We ran r2SCAN on Ba8Ag2Au [C2/m] and found that its states at Fermi level with spin-orbit coupling is 0.86 per eV per atom.
When holes in Ba2ZrSe2S2 [I4/mmm, No. 139] is calculated with r2SCAN + spin-orbit coupling (remark: The undoped crystal's own electrons and holes change the coefficient by 10 μV/K or more up to 10¹⁸ per cm³ at 600 K and up to 10¹⁹ at 900 K, and the second set's often at heavier doping and lower temperature too. Those values, of which some even have their sign reversed, hang on the gap, and on giving electrons and holes the same relaxation time. r2SCAN usually makes a gap too narrow. HSE06 gives these bands a gap of 1.03 eV), the Seebeck coefficient at 900 K (doping 1e+18 per cm³) is -204 μV/K, the Seebeck coefficient at 900 K (doping 1e+19 per cm³) is 303 μV/K, the Seebeck coefficient at 900 K (doping 1e+20 per cm³) is 347 μV/K and the Seebeck coefficient at 900 K (doping 1e+21 per cm³) is 168 μV/K.
We ran r2SCAN+rVV10 with HSE06 band edges on N substituting for S in InSbS3 [Pnma, No. 62] (Wyckoff position 4c at (0.31, 0.25, 0.21)) and found that its transition level above valence band (+3/-1) is 0.74 eV and its transition level below conduction band (+3/-1) is 1.40 eV.
When La5Co2Cu2 [Ima2, No. 46] is calculated with r2SCAN, the mean spins within spheres (Co) is 0.40 μB.
When Cs2BaBr4 [I-42d, No. 122] is calculated with r2SCAN, the density is 4.31 g/cm³, the energy above competing phases is 26 meV/atom and the cohesive energy is 3.48 eV/atom. As measured, Cs2BaBr4 (phase not stated) has a density of 4.4 g/cm³ (Eu-doped).
When electrons as charge carriers in MgCd2O3 [Cmc21, No. 36] is calculated with HSE06 + spin-orbit coupling, the Seebeck coefficient at 900 K (doping 1e+18 per cm³) is -473 μV/K, the Seebeck coefficient at 900 K (doping 1e+19 per cm³) is -279 μV/K and the Seebeck coefficient at 900 K (doping 1e+20 per cm³) is -112 μV/K.
When FePO4 [Pbca] is calculated with r2SCAN+U, the distance to the next valence band of its spin is 0.01 eV.
When Al2NP [Pmn21, No. 31] (under biaxial strain of -1.5% in the (001) plane) is calculated with HSE06, the calculated band gap is 1.08 eV.
When Ba2FeNbO6 [Fm-3m] is calculated with r2SCAN (remark: not the ground state), the energy of formation is -2.89 eV/atom.
We ran r2SCAN on V2Au3 [P4/nmm] and found that its shear modulus is 48.5 GPa, its Young's modulus is 130 GPa, its Poisson ratio is 0.34, its density is 14 g/cm³, its hydrostatic bulk modulus is 138 GPa and its universal anisotropy index is 4.9.
When Mg4TaN4 [C2/m, No. 12] is calculated with r2SCAN, the energy of formation is -1.03 eV/atom.
We ran HSE06 on BaSrZrTaO6 [P4/nmm, No. 129] (remark: doubtful: it includes the strain energy of another functional's geometry) and found that its energy of formation is -3.15 eV/atom.
We ran r2SCAN on Dy2Al3Si2 [C2/m, No. 12] and found that its elastic constant (C11) is 199 GPa, its elastic constant (C12) is 53.6 GPa, its elastic constant (C13) is 31.2 GPa, its elastic constant (C22) is 175 GPa, its elastic constant (C23) is 65.9 GPa and its elastic constant (C33) is 173 GPa.
When MoCo5 [Cmmm, No. 65] (at the lattice parameters of FeCo5) is calculated with r2SCAN, the bulk modulus is 252 GPa.
When ZnIn2SnO6 [R3] is calculated with r2SCAN, the lattice thermal conductivity in its best direction at 300 K by the Boltzmann equation in r2SCAN is 7.10 W/(m K).
We ran r2SCAN on La2RuAuC [P4/mmm, No. 123] and found that its bulk modulus is 103 GPa.
We ran r2SCAN on LaV3O9 [C2221, No. 20] and found that its strongest Raman line is 995 cm-1, its strongest Raman line percent of area is 22, its strongest Raman line efficiency is 350 ×10⁻⁹ per cm per sr, its total Raman efficiency is 1600 ×10⁻⁹ per cm per sr and its mean electronic permittivity is 3.67.
When Cd3In [Cmcm, No. 63] is calculated with r2SCAN+rVV10, the net moment is 0.00 μB/atom.
We ran r2SCAN+rVV10 on Fm-3m ZrO2(110), distorted by relaxation, on P63/mmc Ti(0001) (remark: this method missed its lab check) and found that its static permittivity of the film's bulk crystal along the normal is 37.8 and its electronic permittivity of the film's bulk crystal along the normal is 5.33.
When PbMoF6 [R-3m, No. 166] is calculated with PBEsol, the density of states within about 0.2 eV of the Fermi level is 0.896 states/eV per atom, the spin polarisation near the Fermi level is 100 % and the largest spin moment on one atom is 1.046 μB.
We ran r2SCAN+rVV10 on Fr5AgO2Te [P4/mmm, No. 123] and found that its field gradient Vzz (Te) is 0.37 ×10²¹ V/m² and its field gradient's asymmetry (Te) is 0.00.
We ran r2SCAN+rVV10 on BaAu2SbAs [P21/m, No. 11] and found that its states at the Fermi level is 0.38 per eV per atom.
We ran r2SCAN + spin-orbit coupling on tin selenohypodiphosphate (Sn2P2Se6) [P21/c, No. 14] (remark: The undoped crystal's own electrons and holes change the coefficient by 10 μV/K or more up to 10¹⁸ per cm³ at 900 K, and the second set's often at heavier doping and lower temperature too. Those values hang on the gap, and on giving electrons and holes the same relaxation time. r2SCAN usually makes a gap too narrow. HSE06 gives these bands a gap of 1.67 eV) and found that its undoped conductivity over relaxation time (best conducting, 900 K) is 0.0062 ×10¹⁸ per Ω m s, its undoped conductivity over relaxation time (second, 900 K) is 0.0017 ×10¹⁸ per Ω m s and its undoped conductivity over relaxation time (third, 900 K) is 0.0017 ×10¹⁸ per Ω m s.
When CsMg4PAs2 [P4/mmm] (+2% biaxial strain in the (100) plane, other dimensions held) is calculated with MACE-MPA-0 (machine-learned potential), the energy relative to the unstrained cell is 3.424 meV/atom and the mean in-plane stress, positive in tension is 1.007 GPa.